DFT results

Crystal, Space group, System, Method, Remark, Result
Mg2Zn3SeS4, I-4m2, F substitutional on Se (FSe), r2SCAN with HSE06 band edges, -, number of unpaired electrons in the +1 charge state 0.00; number of unpaired electrons in the 0 charge state 1; number of unpaired electrons in the -1 charge state 0.00
YSc3O6, Ia-3, Y vacancy (VY), r2SCAN with HSE06 band edges, -, number of unpaired electrons in the +2 charge state 1; number of unpaired electrons in the +1 charge state 0.00; number of unpaired electrons in the 0 charge state 1; number of unpaired electrons in the -1 charge state 0.00; number of unpaired electrons in the -2 charge state 1; number of unpaired electrons in the -3 charge state 0.00
Hf3ZrO8, P-1, "F substitutional on O (FO), site 2i at 0.43 0.35 0.83", r2SCAN with HSE06 band edges, further charges may be stable, number of unpaired electrons in the +1 charge state 0.00; number of unpaired electrons in the 0 charge state 1
Al7BN8, Cm, N-on-B antisite (NB), r2SCAN with HSE06 band edges, -, number of unpaired electrons in the +2 charge state 0.00; number of unpaired electrons in the +1 charge state 1; number of unpaired electrons in the 0 charge state 0.00; number of unpaired electrons in the -1 charge state 1; number of unpaired electrons in the -2 charge state 0.00
MgCdTe2, P3m1, "Cd-on-Te antisite (CdTe), site 1a at 0 0 0.63", r2SCAN+rVV10 with HSE06 band edges, -, number of unpaired electrons in the +2 charge state 0.00; number of unpaired electrons in the +1 charge state 1; number of unpaired electrons in the 0 charge state 0.00; number of unpaired electrons in the -1 charge state 1
Ca3BN3, P4/mmm, N-on-B antisite (NB), r2SCAN with HSE06 band edges, further charges may be stable, number of unpaired electrons in the 0 charge state 0.00; number of unpaired electrons in the -1 charge state 1
Si2(CN2)N2, Aea2, W at an interstitial site (W_{i}), r2SCAN with HSE06 band edges, further charges may be stable, number of unpaired electrons in the +3 charge state 1; number of unpaired electrons in the +2 charge state 0.00; number of unpaired electrons in the +1 charge state 1; number of unpaired electrons in the 0 charge state 0.00; number of unpaired electrons in the -1 charge state 1; number of unpaired electrons in the -3 charge state 1
AgZnPS4, Pna21, Zn vacancy (VZn), r2SCAN with HSE06 band edges, further charges may be stable, number of unpaired electrons in the 0 charge state 0.00; number of unpaired electrons in the -1 charge state 1; number of unpaired electrons in the -2 charge state 0.00
B-tantala, -, Ta vacancy (VTa), r2SCAN with HSE06 band edges, -, number of unpaired electrons in the +1 charge state 0.00; number of unpaired electrons in the 0 charge state 1; number of unpaired electrons in the -1 charge state 2; number of unpaired electrons in the -2 charge state 1; number of unpaired electrons in the -3 charge state 0.00; number of unpaired electrons in the -5 charge state 0.00
Al2Se3 (aluminium selenide), Cc, "F substitutional on Se (FSe), site 4a at 0.2 0.09 0.63", r2SCAN with HSE06 band edges, -, number of unpaired electrons in the +1 charge state 0.00; number of unpaired electrons in the 0 charge state 1; number of unpaired electrons in the -1 charge state 0.00
MgB7 (magnesium heptaboride), Imma, "C substitutional on B (CB), site 8h at 0 0.14 0.38", r2SCAN with HSE06 band edges, -, number of unpaired electrons in the +1 charge state 0.00; number of unpaired electrons in the 0 charge state 1
Sr4SbAsO, I4mm, "Li on Sr's site, site 4b at 0 0.5 0.16", r2SCAN+rVV10 with HSE06 band edges, further charges may be stable, number of unpaired electrons in the 0 charge state 1; number of unpaired electrons in the -1 charge state 0.00
CaCu2O4, I41/a, Fe substitutional on Cu (FeCu), r2SCAN with HSE06 band edges, -, number of unpaired electrons in the +1 charge state 4; number of unpaired electrons in the 0 charge state 3
C11H10Cu2I2N2S, P-1, "O substitutional on N (ON), site 2i at 0.13 0.42 0.38", r2SCAN+rVV10 with HSE06 band edges, further charges may be stable, number of unpaired electrons in the 0 charge state 1; number of unpaired electrons in the -1 charge state 0.00
Cu2SiS3, Cmc21, Mg substitutional on Cu (MgCu), r2SCAN with HSE06 band edges, -, number of unpaired electrons in the +1 charge state 0.00; number of unpaired electrons in the 0 charge state 1
MgB9N, R-3m, Si substitutional on N (SiN), r2SCAN with HSE06 band edges, further charges may be stable, number of unpaired electrons in the +1 charge state 0.00; number of unpaired electrons in the 0 charge state 1; number of unpaired electrons in the -1 charge state 0.00